According to r2SCAN with spin–orbit coupling, orthorhombic W₂CoIr₅ in Amm2 has a μ_orb of Co (spins ∥ a) of 0.069 μB.
At the r2SCAN with spin–orbit coupling level, hexagonal Hf₃Zr₃VBi₂ in P-62m shows a V orbital moment for magnetization along [210] of -0.037 μB and a m_orb(V) for M ∥ c of -0.035 μB.
According to r2SCAN with spin–orbit coupling, tetragonal Pd₄Cu in I4/mmm has a m_orb(Cu) for M ∥ c of 0.002 μB and a μ_orb of Cu (spins ∥ a) of 0.002 μB.
According to r2SCAN with spin–orbit coupling, hexagonal Hf₂VAl₃ in P6₃/mmc has a m_orb(V) for M ∥ c of -0.101 μB and a μ_orb of V (spins ∥ a) of -0.057 μB.
At the r2SCAN with spin–orbit coupling level, rhombohedral La₂TiCo₁₆ in R3m shows a m_orb(Ti) for M ∥ c of -0.018 μB.
According to r2SCAN with spin–orbit coupling, L21 Co₂VSn has a μ_orb of Co (spins ∥ a) of 0.032 μB and a μ_orb of V (spins ∥ a) of -0.002 μB.
At the r2SCAN with spin–orbit coupling level, Sr2InRuO6 in Fm-3m shows a m_orb(O) for M ∥ c of 0.003 μB and a μ_orb of O (spins ∥ a) of 0.003 μB.
At the r2SCAN with spin–orbit coupling level, rhombohedral Zr₂VMn₃ in R-3m shows a m_orb(V) for M ∥ c of -0.037 μB and a μ_orb of V (spins ∥ a) of -0.024 μB.